Computed values

cubic InN (indium nitride) [F-43m] was studied in r2SCAN+D4, where its conventional cell volume equals 124.3 Å³, its number of formula units Z equals 4 and its volume per atom equals 15.54 Å³.
rhombohedral Pb2Sn2SeTe3 [R3m] was studied in rev-vdW-DF2, where its conventional cell volume (hexagonal axes) equals 801.4 Å³, its number of atoms in the cell equals 24 and its volume per atom equals 33.39 Å³.
trigonal cesium bismuth protactinium oxide Cs3BiPa2O9 [P-3m1] was studied in r²SCAN, where its volume of the unit cell equals 252.4 Å³ and its number of formula units Z equals 1.
orthorhombic chromium titanium fluoride CrTiF5 [Immm] was studied in r²SCAN, where its volume of the unit cell (Z = 2) equals 193.1 Å³.
Within r²SCAN, tetragonal copper germanide Cu4Ge [I4/m] is found to have a unit-cell volume (Z = 2) of 121.6 Å³ and a volume per atom of 12.16 Å³.
trigonal TaSi5C6 [P3m1] was studied in GGA-PBE, where its volume of the unit cell equals 133.7 Å³ and its number of formula units Z equals 1.
tetragonal Ba2SnGeO6 [P4/mmm] was studied in r²SCAN, where its unit cell volume equals 131.0 Å³ and its number of atoms in the cell equals 10.
tetragonal lanthanum thorium hydride LaThH4 [P4/mmm] was studied in r²SCAN, where its volume of the unit cell (6 atoms) equals 86.04 Å³.
Within GGA-PBEsol, trigonal GaBPSb [P3m1] is found to have a volume of the conventional unit cell (Z = 1) of 75.99 Å³.
rhombohedral Sb2S3 (antimony trisulfide) [R-3m] was studied in rVV10, where its unit cell volume (hexagonal axes) equals 376.4 Å³, its number of atoms in the cell equals 15 and its volume per atom equals 25.09 Å³.
Within GGA-PBEsol, monoclinic TiSnS2Se2 [C2] is found to have a unit cell volume (12 atoms) of 322.8 Å³.
Within HSE, LaAuO3 [C2/m] is found to have a unit cell volume of 305.2 Å³ and a number of formula units Z of 4.
Within SevenNet-0 (machine-learned potential), rhombohedral intermetallic Ti2CoAl2 [R3m] is found to have a unit cell volume (hexagonal axes) of 230.6 Å³ and a number of formula units Z of 3.
Within HSE, tetragonal SrPbWMoO8 [I-4] is found to have a cell volume (24 atoms) of 360.3 Å³.
Pb3Se4 [C2/m] was studied in GGA-PBEsol, where its unit cell volume (14 atoms) equals 411.6 Å³.
Within r2SCAN+D4, trigonal MoTeSe [P-3m1] is found to have a cell volume V (Z = 2) of 139.5 Å³ and a volume per atom of 23.25 Å³.